Computed values

PBEsol+DMFT run on VTe2 (space group P-3m1) finished: largest lasting moment of a d shell in the paramagnet = 1.126 μB, largest instantaneous moment of a d shell = 2.175 μB, mass enhancement of the quasiparticles = 2.104